{"compound": "Ca3Pd4", "space_group": "#148", "method": "DFT-r2SCAN", "remark": "metallic, and in good metals electrons carry most of the heat", "K/μ": 5.64, "longitudinal acoustic velocity [km/s]": 3.39, "transverse elastic wave velocity v_t [km/s]": 1.28, "Debye-averaged speed of sound [km/s]": 1.46, "Debye temperature [K]": 158, "glass limit of κ_lat [W m⁻¹ K⁻¹]": 0.44}
{"compound": "Y6Sb2TeSe3", "space_group": "C2/m", "method": "r2SCAN+rVV10", "remark": "metallic, and in good metals electrons carry most of the heat", "K/μ": 1.74, "longitudinal acoustic velocity [km/s]": 4.71, "transverse elastic wave velocity v_t [km/s]": 2.69, "Debye-averaged speed of sound [km/s]": 2.99, "Debye temperature [K]": 299, "glass limit of κ_lat [W m⁻¹ K⁻¹]": 0.63}
{"compound": "Mg2CoSn2", "space_group": "#11", "method": "DFT-r2SCAN", "remark": "metallic, and in good metals electrons carry most of the heat", "K/μ": 2.01, "longitudinal acoustic velocity [km/s]": 4.19, "transverse elastic wave velocity v_t [km/s]": 2.29, "Debye-averaged speed of sound [km/s]": 2.56, "Debye temperature [K]": 276, "glass limit of κ_lat [W m⁻¹ K⁻¹]": 0.64}
{"compound": "Ca5MgAg4", "space_group": "P4/mmm", "method": "DFT-r2SCAN", "remark": "metallic, and in good metals electrons carry most of the heat", "K/μ": 2.50, "longitudinal acoustic velocity [km/s]": 3.64, "transverse elastic wave velocity v_t [km/s]": 1.86, "Debye-averaged speed of sound [km/s]": 2.08, "Debye temperature [K]": 208, "glass limit of κ_lat [W m⁻¹ K⁻¹]": 0.46}